{"formula": "WTeS on WS2", "xc": "r2SCAN+rVV10", "interlayer binding energy per unit area [meV Å⁻²]": 17.9, "vdW gap width [Å]": 3.37, "interface dipole barrier [eV]": 0.0250}
{"formula": "WSe2/HgI2 heterobilayer", "xc": "r2SCAN+rVV10", "interlayer binding energy per unit area [meV Å⁻²]": 11.4, "vdW gap width [Å]": 3.62, "interface dipole barrier [eV]": -0.0351}
{"formula": "Mo0.75W0.25Se2 on WTeS", "xc": "r2SCAN+rVV10", "interlayer binding energy per unit area [meV Å⁻²]": 17.54, "vdW gap width [Å]": 3.429, "interface dipole barrier [eV]": -0.034}
{"formula": "MoSeTe on PtSTe", "xc": "r2SCAN+rVV10", "interlayer binding energy per unit area [meV Å⁻²]": 15.7, "vdW gap width [Å]": 3.93, "interface dipole barrier [eV]": -0.0792}
{"formula": "PtSeTe/ZrS2 heterobilayer", "xc": "r2SCAN+rVV10", "remark": "unreliable, as it has next to no gap", "interlayer binding energy per unit area [meV Å⁻²]": 14.8, "vdW gap width [Å]": 3.50, "interface dipole barrier [eV]": -0.336}
{"formula": "WS2/SnSe2 heterobilayer", "xc": "r2SCAN+rVV10", "interlayer binding energy per unit area [meV Å⁻²]": 15.14, "vdW gap width [Å]": 3.461, "interface dipole barrier [eV]": -0.002}
{"formula": "ZrNBr/In2Se3-tet heterobilayer", "xc": "r2SCAN+rVV10", "interlayer binding energy per unit area [meV Å⁻²]": 12.3, "vdW gap width [Å]": 3.54, "interface dipole barrier [eV]": -0.0521}
{"formula": "MoxW1−xS2 (x = 0.5)/ZrSeS heterobilayer", "xc": "r2SCAN+rVV10", "interlayer binding energy per unit area [meV Å⁻²]": 15.77, "vdW gap width [Å]": 3.325, "interface dipole barrier [eV]": -0.054}
{"formula": "SnO/WSTe heterobilayer", "xc": "r2SCAN+rVV10", "interlayer binding energy per unit area [meV Å⁻²]": 13.3, "vdW gap width [Å]": 4.06, "interface dipole barrier [eV]": 0.0504}
{"formula": "phosphorene on ZrNCl", "xc": "r2SCAN+rVV10", "interlayer binding energy per unit area [meV Å⁻²]": 14.2, "vdW gap width [Å]": 3.48, "interface dipole barrier [eV]": 0.0889}
{"formula": "GaSe on HfSeS", "xc": "r2SCAN+rVV10", "interlayer binding energy per unit area [meV Å⁻²]": 12.88, "vdW gap width [Å]": 3.467, "interface dipole barrier [eV]": -0.052}